We ran r²SCAN on silver thioaluminate (P3m1) and found that its energy above hull is 74 meV/atom, its cohesive energy is 3.93 eV/atom and its density is 4.50 g/cm³. Experiment gives AgAlS2 (chalcopyrite, I-42d) a density of 3.94 g/cm³.
When CsNaHgSe (P4/nmm) is calculated with r2SCAN+rVV10, the energy above hull is 99 meV/atom, the cohesive energy is 2.24 eV/atom, the density is 5.37 g/cm³ and the formation energy with spin-orbit coupling is -0.888 eV/atom.
When CsNaPaBr6 (P-31c) is calculated with r2SCAN+rVV10, the energy above hull is 48 meV/atom, the cohesive energy is 3.77 eV/atom, the density is 3.85 g/cm³ and the formation energy with spin-orbit coupling is -1.804 eV/atom.
We ran r2SCAN+rVV10 on CaK2Cl6 (C2/m) and found that its energy above hull is 61 meV/atom, its cohesive energy is 3.30 eV/atom and its density is 2.15 g/cm³.
When UCs4Ge8O20 (P21/c) is calculated with r2SCAN+U, the energy above hull is 0.0 meV/atom and the density is 4.85 g/cm³.
We ran r2SCAN+rVV10 on C6H6N10O8 (P-1) and found that its energy above hull is 600 meV/atom, its cohesive energy is 4.48 eV/atom and its density is 1.98 g/cm³.
When RbNaB2H8 (P3m1) is calculated with r²SCAN, the energy above hull is 14 meV/atom, the cohesive energy is 3.15 eV/atom and the density is 1.58 g/cm³.
When Co8O16As3 (C2/m) is calculated with r2SCAN+U, the energy above hull is 48 meV/atom and the density is 5.41 g/cm³. Experiment gives Co8O16As3 (cobalt aerugite, R-3m) a density of 5.32 g/cm³ (single crystal, X-ray density).
We ran r2SCAN+U on CsCeCu2Cl8 (C2/m) and found that its energy above hull is 98 meV/atom and its density is 2.95 g/cm³.
We ran r2SCAN+rVV10 on ZnYRbS3 (Cmcm) and found that its energy above hull is 8 meV/atom, its cohesive energy is 4.45 eV/atom and its density is 3.69 g/cm³.
We ran r²SCAN on Ru2Sb3As (Pm) and found that its energy above hull is 37 meV/atom, its cohesive energy is 4.14 eV/atom, its density is 8.73 g/cm³ and its formation energy with spin-orbit coupling is -0.288 eV/atom.
We ran r2SCAN+rVV10 on IrRb2Br4F2 (I4/mmm) and found that its energy above hull is 56 meV/atom, its cohesive energy is 3.40 eV/atom, its density is 4.81 g/cm³ and its formation energy with spin-orbit coupling is -1.530 eV/atom.